Computed values

NaLiTa<sub>2</sub>S<sub>4</sub> (#164), -1.5% biaxial strain in the (0001) plane, other dimensions held by DD-PBE0 -> computed direct gap E<sub>g</sub>,dir 2.024 eV
Sn<sub>3</sub>Pb<sub>2</sub>Si<sub>3</sub> (#156), +1% biaxial strain in the (10-10) plane by PBEsol+D3(BJ) -> E<sub>strained</sub> − E<sub>unstrained</sub> 1.842 meV/atom
MgTaPtAu (#99), 1 + 1 superlattice by GGA-PBEsol -> electronic density of states near the Fermi level (within about 0.4 eV) 0.534 states/eV per atom, Hill shear modulus 67.67 GPa, Hill-averaged Young's modulus 177.5 GPa, ω<sub>max</sub>(Γ) of the simulation cell 269.2 cm⁻¹, VRH Poisson's ratio 0.311, longitudinal sound speed in the polycrystalline material 4.033 km s⁻¹
ScRu3C (Pm-3m) by r2SCAN meta-GGA -> unscreened Drude ħω_p 4.36 eV, lowest volume plasmon energy E<sub>p</sub> 10.12 eV, opaque-surface solar absorptance α<sub>sol</sub> 49 %, visible transmittance T<sub>vis</sub> at a film thickness of 10 nm 20 %, average interband dielectric loss factor ε″ over the 800–2500 nm band 21
ScMg<sub>2</sub>Pd<sub>5</sub> (#139) by r2SCAN meta-GGA -> electric field gradient V<sub>zz</sub> at Sc -0.91 ×10²¹ V/m², (V<sub>xx</sub> − V<sub>yy</sub>)/V<sub>zz</sub> at the Sc site 0.00, absolute value of the nuclear quadrupole coupling constant of scandium 4.86 MHz, frequency of the uppermost Sc NQR line 1.04 MHz, electric field gradient V<sub>zz</sub> at Mg -0.48 ×10²¹ V/m², (V<sub>xx</sub> − V<sub>yy</sub>)/V<sub>zz</sub> at the Mg site 0.00
Hf(P2S6)2 (I41/a) by r2SCAN + spin-orbit coupling -> valence-band spin splitting 0.00 meV, coefficient α of the SOC-induced valence-band spin splitting 0.00 eV Å, conduction-electron spin splitting 0.00 meV, linear spin-splitting coefficient of the conduction band 0.00 eV Å
RbCaAs (#129) by r2SCAN+rVV10 and r2SCAN -> α<sub>e</sub> 1.51, polaron binding energy for electrons 25 meV, polaron mass for electrons 0.34 m₀, Fröhlich polaron coupling constant for holes 4.31, hole-polaron binding energy E<sub>b</sub> 75 meV, average energy of the polar longitudinal-optic modes 16 meV
AgBiSnTe<sub>3</sub> (#11) by r2SCAN+rVV10 -> shortest Ag–Te bond length 2.81 Å, shortest Bi–Te bond length 3.02 Å, shortest Sn–Te bond length 3.14 Å
monoclinic PbLaCoSbO6 (Pc, monoclinic) by r2SCAN+U -> magnetic moment per atom 0.00 μB/atom
HfAgZn14 (Amm2) by r2SCAN meta-GGA -> hyperbolic bandwidth 0.00 eV, average interband dielectric loss factor ε″ over the 800–2500 nm band 73
CoNi<sub>5</sub> (#65) by EAM (force field) -> Hill shear modulus 81.68 GPa, Hill-averaged Young's modulus 212.8 GPa, VRH Poisson's ratio 0.303, longitudinal sound speed in the polycrystalline material 5.691 km s⁻¹, v<sub>t</sub> (polycrystal) 3.027 km s⁻¹, Θ<sub>D</sub> (elastic) 453.6 K
ZrSi2O6 (C2/c) by r2SCAN meta-GGA -> 44 component of the elastic stiffness tensor in Voigt notation 42.8 GPa, 55 component of the elastic stiffness tensor in Voigt notation 50.5 GPa, 66 component of the elastic stiffness tensor in Voigt notation 86.8 GPa, 15 component of the elastic stiffness tensor in Voigt notation 2.8 GPa, 25 component of the elastic stiffness tensor in Voigt notation -3.6 GPa, 35 component of the elastic stiffness tensor in Voigt notation -16.1 GPa